{"formula": "intermetallic ErV6Sn6", "sg": "P6/mmm", "xc": "r²SCAN", "CIE L*": 73, "a* value": 2, "b* coordinate in CIELAB colour space": 3, "CIELAB chroma C*": 3}
{"formula": "In7S10 (indium sulfide)", "sg": "R32", "xc": "r2SCAN and r2SCAN+rVV10", "high-frequency dielectric constant": 5.43, "ε_ion": 5.23, "RI": 2.33, "birefringence": 0.095, "normal-incidence reflectance below the band gap": 0.159, "optical polarizability [Å³ per formula unit]": 63.6}
{"formula": "Li2GeSe3", "sg": "Cc", "xc": "r2SCAN + spin-orbit coupling", "r2SCAN Eg w/ SOC [eV]": 1.63}
{"formula": "BeSnP2", "sg": "I-42d", "xc": "r²SCAN", "mean net atomic charge of Be from Bader analysis [e]": 1.60, "mean net atomic charge of Sn from Bader analysis [e]": 1.01, "mean net atomic charge of P from Bader analysis [e]": -1.31}
{"formula": "Fe2VO3(PO4)", "sg": "Cm", "xc": "r2SCAN+U", "remark": "has imaginary modes; without LO-TO splitting", "highest optical phonon frequency at Γ [cm-1]": 1037}
{"formula": "intermetallic Y2ZnAl2", "sg": "Immm", "xc": "r²SCAN", "bare plasma frequency ωpl [eV]": 3.79, "vF,rms [×10⁵ m/s]": 4.45, "resistivity–mean free path product (ρλ) [×10⁻¹⁶ Ω m²]": 16.3, "minimum plasma frequency [eV]": 2.39, "maximum plasma energy ħω_p [eV]": 4.53, "resistivity scaling figure of merit ρλ for the best axis [×10⁻¹⁶ Ω m²]": 11.3}
{"formula": "Sb8Se3S9", "sg": "P-1", "case": "neutral Se vacancy, site 2i at 0.02 0.2 0.78, Se-rich", "xc": "r2SCAN+rVV10", "formation energy [eV]": 1.59}
{"formula": "rhombohedral Bi2Te3", "xc": "OFR2", "remark": "without LO-TO splitting", "highest optical phonon frequency at Γ [cm-1]": 144, "experimental value": "highest zone-centre phonon = 134 cm⁻¹ (single crystal, 298 K, A1g Raman mode, bulk, Raman spectroscopy)"}
{"formula": "intermetallic BaIrGa6", "sg": "P4/mmm", "xc": "r²SCAN", "width of the hyperbolic energy window [eV]": 0.00, "C*": 7, "lightness L*": 78.3, "a* value": 5, "yellowness (b*)": 5, "minimum plasma energy over polarizations [eV]": 3.55}
{"formula": "intermetallic Ca6AuIn5", "sg": "Cmmm", "xc": "r²SCAN", "ε2^inter(3 eV)": 8.0, "ε2^inter(5 eV)": 4.2}
{"formula": "intermetallic Ag3Au4In", "sg": "I4/mmm", "xc": "r²SCAN", "formation energy per atom [eV/atom]": -0.11}
{"formula": "CsCuHgSnS4", "sg": "C2", "xc": "r2SCAN+rVV10", "bulk modulus K [GPa]": 20}
{"formula": "BiInTaO6", "sg": "P42nm", "case": "(110) surface, ending in O over 2 O", "xc": "r²SCAN", "vacuum work function [eV]": 6.11}
{"formula": "Tb4Ir7Ge6", "sg": "Im-3m", "xc": "r²SCAN", "dip position in the reflection spectrum [nm]": 410, "R_min at the reflectivity dip [%]": 47}
{"formula": "Sr2Cu2ZnO2S2", "sg": "I4/mmm", "xc": "r2SCAN shifted to the HSE06 gap", "calculated absorption onset energy minus bandgap [eV]": 0.23, "E_onset (direct absorption, α = 10/μm) [eV]": 3.82, "direct-transition absorption coefficient α(589 nm) [per μm]": 0.00, "η_max of an ideal 0.5 μm thick solar cell (direct transitions only) [%]": 10.4}
{"formula": "K6MnSe4 (potassium manganese selenide)", "sg": "P63mc", "xc": "r2SCAN+rVV10", "formation energy per atom [eV/atom]": -1.31}